Compound  Space group  System  Theory  Remark  Result
glassy silicon barium oxide (Ba/(Si+Ba) = 0.2)  -  -  r²SCAN+rVV10  a learned potential made the glass  density 3.007 g/cm³; Young's modulus 55.803 GPa; mean coordination of the cations 4.564; mean bond length 1.978 Å; formation energy -3.046 eV/atom
Ba2Cu2AlF12  P-1  -  r²SCAN shifted to the HSE06 gap  -  computed onset above band gap 0.08 eV; onset of direct absorption at 10 per μm 0.91 eV; direct absorption at 589 nm 0.10 per μm
amorphous Ge41As25Se34  -  -  r2SCAN meta-GGA  a learned potential made the glass  static dielectric constant 20.205
Fe11O12  P-1  -  r²SCAN+U  -  mean phonon frequency (Fe) 205 cm-1; mean phonon frequency (O) 388 cm-1
OsOCl3  P42/mnm  -  r²SCAN+rVV10 shifted to the HSE06 gap  -  computed onset above band gap 0.02 eV; onset of direct absorption at 10 per μm 1.50 eV; efficiency of an ideal solar cell 0.5 μm thick by direct absorption 32.7 %
Ga3Sb3Zr10  P-62m  neutral V_Zr (8-fold site), 32 atoms/cell  HISS  -  density of states within about 0.4 eV of the Fermi level 0.443 states/eV per atom
As2CaIn2  R-3m  (10-14)-oriented surface, In termination above As, from the bulk band edges  r²SCAN+rVV10  -  surface ionization energy 3.49 eV
CMg4N4  Pnma  -  r²SCAN shifted to the HSE06 gap  -  refractive index at long wavelengths 2.06; electronic permittivity 4.24; refractive index at 589 nm 2.13; birefringence at long wavelengths 0.245; birefringence at 589 nm 0.258; Abbe number 21
Ga2O11Si3Sn  P1  -  rVV10  -  volume 13.9 Å³/atom
Fe5Si3  I4/mcm  -  r2SCAN meta-GGA  -  plasma frequency 1.58 eV; rms Fermi velocity 1.74 ×10⁵ m/s; resistivity times mean free path 39.1 ×10⁻¹⁶ Ω m²; lowest plasma frequency 1.38 eV; highest plasma frequency 1.91 eV; resistivity times mean free path along best axis 27.3 ×10⁻¹⁶ Ω m²
Cl2S2  Fdd2  -  r²SCAN+rVV10  -  mean electron mass 3.70 m_e
CoMgRuV  F-43m  -  r2SCAN meta-GGA  -  bulk modulus 165 GPa